* Ta5Mn4Fe (P4/mmm): r²SCAN unit cell volume (Z = 1) 141.4 Å³
* Cs3RbI4 (Im-3m): rev-vdW-DF2 unit cell volume (16 atoms) 745.0 Å³
* VPtNi2Si4 (Pm): PET-OMat-S (machine-learned potential) unit cell volume (8 atoms) 111.5 Å³
* zero-dimensional perovskite Cs4PbBr6 (R-3c): r2SCAN-L unit cell volume (hexagonal axes) 2845 Å³, number of atoms in the cell 66
* AgZn (Fd-3m): r²SCAN unit cell volume 252.4 Å³, number of atoms in the cell 16, volume per atom 15.78 Å³
* LaCoGe3 (I4mm): GGA-PBEsol unit cell volume 181.1 Å³, number of atoms in the cell 10
* Na2SeS (P63mc): LDA unit cell volume 174.5 Å³, number of formula units Z 2
* AgCuIn2Se4 (I-4): LDA unit cell volume 401.8 Å³, number of atoms in the cell 16, volume per atom 25.11 Å³
* ordered In0.25Al0.75P0.75As0.25 (Pmm2): GGA-PBEsol unit cell volume 177.6 Å³, number of atoms in the cell 8, volume per atom 22.20 Å³
* Pb3Si (Pmma): MACE-MPA-0 (machine-learned potential) unit cell volume (Z = 2) 288.5 Å³
* Cu2MnSiS4 (Pmn21): r²SCAN unit cell volume 294.4 Å³, number of atoms in the cell 16
* CaMgZn2(NH2)3F5 (P1): HSE unit cell volume (18 atoms) 264.4 Å³